Computed values

- MgLaAu2Zn2 (space group P-3m1): DFT (r2SCAN) unit cell volume (Z = 1) 122.9 Å³
- Sr6GaP5 (space group P63/mcm): PET-OMAD-S (machine-learned potential) unit cell volume 743.2 Å³, number of formula units Z 2
- YBa2Cu3O7 (space group Pmmm): DFT (PBE) unit cell volume (Z = 1) 179.2 Å³, volume per atom 13.78 Å³
- Hf3Zr3AgSb2 (space group #189): PET-OMat-S (machine-learned potential) cell volume 198.5 Å³, number of atoms in the cell 9, volume per atom 22.05 Å³
- AgSnSiGeTe4 (space group P2/m): SevenNet-l3i5 (machine-learned potential) cell volume (8 atoms) 218.7 Å³, volume per atom 27.34 Å³
- W2Re2SeTe7 (space group #156): rVV10 unit cell volume 314.3 Å³, number of formula units Z 1, volume per atom 26.19 Å³
- Er5BS4 (space group I4/m): DFT (r2SCAN) volume of the conventional unit cell (Z = 2) 401.6 Å³, volume per atom 20.08 Å³
- YGaAl2N4 (space group #12): PET-OMat-S (machine-learned potential) unit cell volume (Z = 2) 166.5 Å³
- ZrSn3S6Se2 (space group #12): DFT (PBEsol) unit-cell volume (Z = 2) 573.2 Å³
- Hg2GeSe4 (space group #82): DFT (PBEsol) cell volume (14 atoms) 365.4 Å³, volume per atom 26.10 Å³
- LaY3Rh4 (space group Cm): N12 volume of the conventional unit cell (16 atoms) 338.7 Å³
- FeNb2Te5S (space group #8): rVV10 cell volume 481.5 Å³, number of atoms in the cell 18, volume per atom 26.75 Å³
- gallite (CuGaS2): PET-MAD-S 1.6 (machine-learned potential) unit cell volume (Z = 4) 298.3 Å³
- Na2AgAl3O6 (space group C2/m): MACE-MPA-0 (machine-learned potential) cell volume (Z = 2) 247.4 Å³, volume per atom 10.31 Å³
- LiV3O6 (space group #1): r²SCAN+U cell volume 96.80 Å³, number of atoms in the cell 10
- In3AsS2 (space group C2/m): DFT (PBEsol) volume of the unit cell 263.0 Å³, number of atoms in the cell 12
- CsLiH4N2 (space group #6): PET-OMAD-S (machine-learned potential) unit cell volume 101.6 Å³, number of formula units Z 1
- Ga3AlN3As (space group #156): hybrid DFT (HSE06) volume of the unit cell 108.2 Å³, number of formula units Z 1, volume per atom 13.53 Å³
- Sr2GeSe4 (space group Ama2): PET-OMAD-S (machine-learned potential) unit cell volume (Z = 4) 788.1 Å³
- NaCaI3 (space group #62): PET-OMAD-S (machine-learned potential) cell volume (Z = 4) 760.6 Å³, volume per atom 38.03 Å³
- Sr2Pt4AgP3 (space group #115): PET-MAD-S 1.6 (machine-learned potential) unit cell volume 188.0 Å³, number of formula units Z 1
- TiS2 (space group #12): r²SCAN+D3(BJ) cell volume V (Z = 4) 232.5 Å³, volume per atom 19.38 Å³
- Sr4AuGa (space group #123): SG4 volume of the unit cell 212.7 Å³, number of formula units Z 1
- O3-NaTiS2: MACE-MPA-0 (machine-learned potential) volume of the unit cell (hexagonal axes) 220.1 Å³, number of atoms in the cell 12, volume per atom 18.34 Å³
- Ga2AlBAs4 (space group #111): DFT (LDA) unit-cell volume 158.7 Å³, number of atoms in the cell 8
- CoMn2Ni6 (space group #12): SevenNet-0 (machine-learned potential) unit cell volume 199.8 Å³, number of formula units Z 2
- half-Heusler HfCoBi (space group #216): DFT (PBEsol) volume of the unit cell 227.9 Å³, number of atoms in the cell 12
- TiCu2Al (space group Fm-3m): DFT (PBEsol) unit-cell volume (16 atoms) 211.7 Å³
- Hf2RePd (space group #225): r²SCAN+rVV10 unit cell volume 279.4 Å³, number of atoms in the cell 16
- Cu2CdWO4 (space group #107): DFT (PBEsol) unit-cell volume 254.3 Å³, number of formula units Z 2, volume per atom 15.89 Å³
- Y2Ru5SnB2 (space group P4/mbm): DFT (r2SCAN) cell volume V (Z = 2) 293.0 Å³
- CdGa2SiAs4 (space group I-42m): r²SCAN+rVV10 cell volume V (16 atoms) 369.6 Å³, volume per atom 23.10 Å³